Computed values

compound, space group, lab value, method, result
Be15In2Ge15N32, No. 1, -, "r2SCAN, harmonic, at constant volume", CV(298 K) from r2SCAN harmonic phonons 960 J/(mol K)
YFeB14, Imma, -, r2SCAN, formation energy relative to the convex hull 68 meV per atom; atomisation energy per atom 6.15 eV per atom; DOS at the Fermi level 0.09 per eV per atom; bare Sommerfeld coefficient 3.2 mJ/(mol K²); calculated density 3.86 g/cm^3
Ta5Mo4Co, No. 123, -, r2SCAN, formation energy relative to the convex hull 19 meV per atom; atomisation energy per atom 6.88 eV per atom; DOS at the Fermi level 0.66 per eV per atom; bare Sommerfeld coefficient 15.6 mJ/(mol K²); calculated density 13.78 g/cm^3; ΔEf with SOC -0.190 eV per atom
melilite-type Sr2ZnGe2O7, -, -, "r2SCAN, quasi-harmonic to first order, at constant pressure, with the electrons' part, if any", heat capacity at constant pressure at room temperature (r2SCAN) 235 J/(mol K)
BaCa2RhO5, No. 71, -, r2SCAN, heat capacity Cv at 50 K 29.7 J/(mol K); heat capacity Cv at 100 K 84.6 J/(mol K); heat capacity Cv at 200 K 154.8 J/(mol K); heat capacity Cv at 298 K 185.4 J/(mol K); heat capacity Cv at 600 K 212.4 J/(mol K); heat capacity Cv at 1000 K 220.5 J/(mol K)
Ba3Ag2PuO9, No. 164, -, r2SCAN, formation energy relative to the convex hull 27 meV per atom; atomisation energy per atom 4.81 eV per atom; DOS at the Fermi level 0.14 per eV per atom; bare Sommerfeld coefficient 5.0 mJ/(mol K²); calculated density 7.42 g/cm^3; ΔEf with SOC -2.144 eV per atom
Ti2ZnN, No. 166, -, r2SCAN, formation energy relative to the convex hull 41 meV per atom; atomisation energy per atom 5.04 eV per atom; DOS at the Fermi level 0.61 per eV per atom; bare Sommerfeld coefficient 5.76 mJ/(mol K²); calculated density 5.63 g/cm^3
AgBr2, No. 12, -, r2SCAN+rVV10, formation energy relative to the convex hull 8 meV per atom; atomisation energy per atom 2.35 eV per atom; DOS at the Fermi level 0.67 per eV per atom; bare Sommerfeld coefficient 4.74 mJ/(mol K²); calculated density 5.44 g/cm^3
SrNi2In5, No. 71, -, r2SCAN, formation energy relative to the convex hull 39 meV per atom; atomisation energy per atom 3.22 eV per atom; DOS at the Fermi level 0.29 per eV per atom; bare Sommerfeld coefficient 5.52 mJ/(mol K²); calculated density 7.32 g/cm^3
Zr6InAl, No. 200, -, r2SCAN, formation energy relative to the convex hull 37 meV per atom; atomisation energy per atom 5.28 eV per atom; DOS at the Fermi level 1.13 per eV per atom; bare Sommerfeld coefficient 21.28 mJ/(mol K²); calculated density 6.54 g/cm^3
PdAs, P63/mmc, -, r2SCAN, formation energy relative to the convex hull 67 meV per atom; atomisation energy per atom 3.78 eV per atom; DOS at the Fermi level 0.43 per eV per atom; bare Sommerfeld coefficient 2.02 mJ/(mol K²); calculated density 8.64 g/cm^3
Sr2AgAu4Al3, P-4m2, -, r2SCAN, formation energy relative to the convex hull 45 meV per atom; atomisation energy per atom 3.70 eV per atom; DOS at the Fermi level 0.42 per eV per atom; bare Sommerfeld coefficient 9.9 mJ/(mol K²); calculated density 8.78 g/cm^3; ΔEf with SOC -0.625 eV per atom
CoNiAl2, No. 123, -, PBEsol+DMFT, electronic heat capacity coefficient 5.800 mJ/(mol K²)
Ho2RhSi3, No. 194, -, r2SCAN, formation energy relative to the convex hull 0.0 meV per atom; DOS at the Fermi level 0.25 per eV per atom; bare Sommerfeld coefficient 3.54 mJ/(mol K²); calculated density 7.67 g/cm^3
LaPdGeP, No. 129, -, r2SCAN, formation energy relative to the convex hull 47 meV per atom; atomisation energy per atom 4.90 eV per atom; DOS at the Fermi level 0.43 per eV per atom; bare Sommerfeld coefficient 4.04 mJ/(mol K²); calculated density 6.74 g/cm^3
Ti4CAs2N, No. 164, -, r2SCAN, formation energy relative to the convex hull 60 meV per atom; atomisation energy per atom 5.83 eV per atom; DOS at the Fermi level 0.50 per eV per atom; bare Sommerfeld coefficient 9.36 mJ/(mol K²); calculated density 5.85 g/cm^3
Ba3AlS4Cl, No. 62, -, r2SCAN+rVV10, heat capacity Cv at 50 K 81.0 J/(mol K); heat capacity Cv at 100 K 144.9 J/(mol K); heat capacity Cv at 200 K 190.8 J/(mol K); heat capacity Cv at 298 K 207.0 J/(mol K); heat capacity Cv at 600 K 219.6 J/(mol K); heat capacity Cv at 1000 K 222.3 J/(mol K)
Sc2Pd2Al, Immm, -, r2SCAN, formation energy relative to the convex hull 47 meV per atom; atomisation energy per atom 4.82 eV per atom; DOS at the Fermi level 0.61 per eV per atom; bare Sommerfeld coefficient 7.15 mJ/(mol K²); calculated density 6.00 g/cm^3
VFeP, No. 62, -, r2SCAN, heat capacity Cv at 50 K 5.4 J/(mol K); heat capacity Cv at 100 K 24.6 J/(mol K); heat capacity Cv at 200 K 51.6 J/(mol K); heat capacity Cv at 298 K 62.4 J/(mol K); heat capacity Cv at 600 K 71.4 J/(mol K); heat capacity Cv at 1000 K 73.5 J/(mol K)
Heusler Ni2ZrGa, Fm-3m, "Sommerfeld coefficient = 17.32 mJ/(mol K²) (Heusler, normal state, superconductivity suppressed by field, low-temperature specific heat)", r2SCAN with the coupling to phonons, r2SCAN Sommerfeld coefficient 20.64 mJ/(mol K²)
NiMnTeS, No. 160, -, r2SCAN+rVV10, formation energy relative to the convex hull 126 meV per atom; atomisation energy per atom 4.02 eV per atom; DOS at the Fermi level 0.41 per eV per atom; bare Sommerfeld coefficient 3.88 mJ/(mol K²); calculated density 5.52 g/cm^3; ΔEf with SOC -0.527 eV per atom
ZrFeC, No. 189, -, r2SCAN, formation energy relative to the convex hull 423 meV per atom; atomisation energy per atom 6.23 eV per atom; DOS at the Fermi level 0.36 per eV per atom; bare Sommerfeld coefficient 2.52 mJ/(mol K²); calculated density 7.62 g/cm^3
ScFeC2, Amm2, -, PBEsol+DMFT, electronic heat capacity coefficient 13.212 mJ/(mol K²)
Tl2GaSnSe4, C2, -, r2SCAN+rVV10, formation energy relative to the convex hull 75 meV per atom; atomisation energy per atom 3.25 eV per atom; DOS at the Fermi level 0.18 per eV per atom; bare Sommerfeld coefficient 3.44 mJ/(mol K²); calculated density 6.83 g/cm^3; ΔEf with SOC -0.469 eV per atom